DFT results

Nb7Sn in I4/mmm, biaxially strained by +1.2% in the (110) plane | r²SCAN | out-of-plane strain normal to (110): -1.383 %